Simulation summary

## LaPd2In (space group No. 166)
DFT (PBEsol) results
min. optical phonon freq. at Γ (imag. as negative): 73.89 cm^-1

## TaTe3 (space group No. 63), (010) surface plane, top layer Te, then 2 Te
r2SCAN+rVV10 results
E_cleav: 30.2 meV Å⁻²
isotropic surface stress f (tensile positive): 0.1 N/m

## C18H17NO4 (space group No. 4)
r2SCAN+rVV10 shifted to the HSE06 gap results
direct optical absorption onset E_onset at 1 μm⁻¹: 3.41 eV
computed absorption onset energy minus bandgap: 0.17 eV
direct optical absorption onset E_onset at 10 μm⁻¹: 3.41 eV
α at 589 nm (direct transitions only): 0.00 per μm
theoretical maximum power conversion efficiency of a 0.5 μm thick solar cell from direct absorption: 1.0 %

## KTlZn2Cl8 (space group C2/m)
r2SCAN+rVV10 results
convex hull distance ΔE_hull: 35 meV atom⁻¹
cohesive energy (E_coh): 2.82 eV/atom
crystallographic density Dx: 3.41 g cm⁻³
formation energy E_f calculated with spin–orbit coupling (SOC): -1.381 eV/atom